First-principles data

We ran DFT-r2SCAN on rutile chromium(IV) oxide(110) in P4$_2$/mnm (O-terminated, with Cr$_2$O$_2$ beneath) and found that its sphere-integrated magnetic moment of the topmost chromium atoms is 1.71 μ_B.

When Fe$_{11}$Si(100) in Cmmm (Fe$_{11}$Si-terminated, with Fe$_{11}$Si beneath) is calculated with DFT-r2SCAN, the sphere-integrated magnetic moment of the topmost iron atoms is 2.90 μ_B.

When MnSe$_3$Y(100) in Pnma (Se-terminated, with Y beneath) is calculated with DFT-r2SCAN, the sphere-integrated magnetic moment of the topmost manganese atoms is 4.02 μ_B.

When CaCoO$_6$Si$_2$(010) in C2/c (terminated by half a plane of O, with Ca beneath) is calculated with r2SCAN+U, the sphere-integrated magnetic moment of the topmost cobalt atoms is 2.49 μ_B.

We ran DFT-r2SCAN on GeLaMg(001) in P4/nmm (La-terminated, with Ge beneath) and found that its sphere-integrated magnetic moment of the topmost lanthanum atoms is 0.26 μ_B.

We ran r2SCAN+U on MgMnO$_6$Y$_2$(31$\bar{1}$) in C2/m (terminated by 2 O, with O beneath) and found that its sphere-integrated magnetic moment of the topmost manganese atoms is 2.47 μ_B.

When L10 NiPt(101) (NiPt-terminated, with NiPt beneath) is calculated with DFT-r2SCAN, the sphere-integrated magnetic moment of the topmost nickel atoms is 1.07 μ_B and the sphere-integrated magnetic moment of the topmost platinum atoms is 0.35 μ_B.

We ran DFT-r2SCAN on hexagonal Laves phase Fe$_2$Nb(10$\bar{1}$0) (Nb$_2$Fe-terminated, with 2 Fe beneath) and found that its sphere-integrated magnetic moment of the topmost iron atoms is 3.09 μ_B.